Q: What does r²SCAN+D3(BJ)-ATM give for KRhSe2 (space group P-3m1)?
A: The unit cell volume is 91.03 Å³ and the number of formula units Z is 1.